We ran r²SCAN+rVV10 on the (100) surface of TaCuAg$_2$Te$_4$ (P-42m) (a half layer of Ag termination above 2 Te) and found that its tensile surface stress τ averaged over in-plane directions is 0.1 N/m.
We ran DFT (r2SCAN) on CaFeCoC2 (I-4m2) and found that its imaginary part of the interband dielectric function at 0.5 eV is 17, its imaginary part of the interband dielectric function at 0.75 eV is 15, its imaginary part of the interband dielectric function at 1 eV is 17, its imaginary part of the interband dielectric function at 1.25 eV is 15, its imaginary part of the interband dielectric function at 1.5 eV is 16 and its imaginary part of the interband dielectric function at 2 eV is 15.
We ran r²SCAN with HSE06 band edges on N on the S site (N$_{S}$) in Bi$_2$Sr$_2$O$_2$S$_3$ (C2/m) (4i site at (0.37, 0, 0.29)) and found that its transition level ε(0/-1) measured from the VBM is 0.32 eV and its transition level ε(0/-1) measured down from the CBM is 1.76 eV.
When V$_2$La$_3$N$_6$ (I4/mmm) is calculated with DFT (r2SCAN), the average linear TEC at T = 100 K is 4.6 ×10⁻⁶ K⁻¹, the average linear TEC at T = 200 K is 7.6 ×10⁻⁶ K⁻¹, the average linear TEC at T = 300 K is 8.8 ×10⁻⁶ K⁻¹, the average linear TEC at T = 400 K is 9.4 ×10⁻⁶ K⁻¹, the average linear TEC at T = 500 K is 9.7 ×10⁻⁶ K⁻¹ and the average linear TEC at T = 700 K is 10.0 ×10⁻⁶ K⁻¹.